formula, space group, functional, remark, result
WV2, C2/m, SevenNet-l3i5 (machine-learned potential), -, cell volume V (Z = 2) 85.61 Å³
CsMgF3, Pm-3m, GGA-PBE, -, cell volume V (5 atoms) 77.40 Å³; volume per atom 15.48 Å³
Ag3Pt, Pm-3m, DFT-LDA, -, cell volume V 62.86 Å³; number of atoms in the cell 4
MgCu2InGaS5, Cm, PET-OMat-S (machine-learned potential), -, cell volume V (20 atoms) 417.9 Å³; volume per atom 20.90 Å³
PON, Cc, r²SCAN, -, cell volume V 421.6 Å³; number of atoms in the cell 36; volume per atom 11.71 Å³
ε-Fe3N, -, r²SCAN, doubtful, cell volume V 81.97 Å³; number of atoms in the cell 8
ZnCdSn3Se5, Cm, GGA-PBE, -, cell volume V (Z = 2) 522.7 Å³
Pt2PdSe3, Cmc2_1, GGA-PBE, -, cell volume V (Z = 4) 463.5 Å³
LiGeBr3, R-3, r2SCAN+rVV10, -, "cell volume V (hexagonal axes, 30 atoms) 796.2 Å³; volume per atom 26.54 Å³"
CuKO, I4/mmm, MACE-MPA-0+D3(BJ) (machine-learned potential), -, cell volume V (24 atoms) 467.4 Å³
Nb2V2B3, C2/m, GGA-PBEsol, -, cell volume V (Z = 2) 168.5 Å³; volume per atom 12.03 Å³
rock-salt HfN, -, optB88-vdW, -, cell volume V (Z = 4) 92.73 Å³